{"formula": "KSbSe2", "sg": "P-1", "xc": "HSEsol", "calculated least direct gap [eV]": 2.05, "calculated band gap with spin-orbit coupling [eV]": 2.00, "density [g/cm³]": 4.35, "energy above competing phases [meV/atom]": 8}
{"formula": "In2ThF6", "sg": "P-62m", "xc": "HSE06", "calculated least direct gap [eV]": 3.09, "density [g/cm³]": 5.97, "energy above competing phases [meV/atom]": 82}